DFT results

According to rMS-RPBEl, Mo2Co in #140 has a volume of 13.8 Å³/atom.
At the r²SCAN level, Pd3Ag2S in P4132 shows a volume of 16.1 Å³/atom.